r2SCAN predicts that LiV2H4 (C2/m) has a cell volume V (14 atoms) of 110.0 Å³ and a volume per atom of 7.860 Å³.
r2SCAN+D3(BJ) gives Sn3S5Se (Cm) a cell volume V (Z = 2) of 424.4 Å³.
SevenNet-l3i5 (machine-learned potential) gives Li3Cr2Zn3 (P4mm) (remark: doubtful: it relaxed to a cell whose proportions differ from the given one's by over 8%) a cell volume V of 121.7 Å³ and a number of formula units Z of 1.
rigid-ion Morse (force field) predicts that Al2Si2O7 (C2/m) (remark: doubtful: it relaxed to a cell whose proportions differ from the given one's by over 8%) has a cell volume V of 219.1 Å³ and a number of formula units Z of 2.